Sc3PdPt2 (P4/mmm)
functional: r2SCAN
spectral reflectance R(λ) at 450 nm: 16 %
spectral reflectance R(λ) at 550 nm: 52 %
spectral reflectance R(λ) at 633 nm: 60 %
spectral reflectance R(λ) at 650 nm: 63 %

DyNiAl (P-62m)
functional: r2SCAN
spectral reflectance R(λ) at 450 nm: 55 %
spectral reflectance R(λ) at 550 nm: 54 %
spectral reflectance R(λ) at 633 nm: 52 %
spectral reflectance R(λ) at 650 nm: 51 %